Crystal, Symmetry, System, Functional, Result
CaMgOS, Pca2₁, -, r2SCAN meta-GGA, gap slope with pressure -23.4 meV/GPa; calculated gap slope with log volume 1.77 eV; calculated least direct gap slope with log volume 2.06 eV; hydrostatic bulk modulus 75.4 GPa
rubidium chromium plutonium selenide Rb₃Cr₂PuSe₆, C2/m, -, r²SCAN+rVV10, electron mass (at 4° from a) 0.82 m_e; electron mass (at 4° from the normal to the ab plane) 4.4 m_e; electron mass (along b) 4.6 m_e
chromium iron cobalt germanide CrFe₄Co₁₀Ge₅, R3̄m, -, r2SCAN meta-GGA, states at the Fermi level 0.20 per eV per atom
Ir-Zn-Ga compound Ir₃ZnGa₂, P4/mmm, -, r2SCAN meta-GGA, nearest neighbours (Ir–Ga) 2.57 Å; nearest neighbours (Ir–Zn) 2.63 Å
CaAlSiH, P3m1, "(101̄0) surface, terminated by Ca over Si, from the bulk band edges", HSE06 hybrid DFT, surface ionization energy 2.7 eV
Cu3MgV4O14, P1, (01-1) surface, r²SCAN+U, surface energy 0.6 J/m2
titanium vanadium germanide TiVGe, Ima2, -, optB86b-vdW, volume 15 Å³/atom
LiTlSn2Br6, R3, -, r²SCAN+rVV10, "electrons per atom (filled shells, Br 4p) 5.4; band centre from the valence band top (filled shells, Br 4p) -2.87 eV"
Co-Ni-In compound CoNi₂In₃, P3̄m1, -, vdW-DF-cx+SOC, net magnetic moment 0.1 μB/atom
C₁₆H₂₁NOTi, P1̄, -, r²SCAN+rVV10, volume 9 Å³/atom
yttrium platinum gallium germanide Y₂Pt₄Ga₃Ge, P4̄m2, -, r2SCAN meta-GGA, volume 18 Å³/atom
CsUTiSe5, Pmma, -, r²SCAN+rVV10, mean Bader basin volume (Cs) 35.5 Å³; mean Bader basin volume (U) 19.7 Å³; mean Bader basin volume (Ti) 9.6 Å³; mean Bader basin volume (Se) 30.8 Å³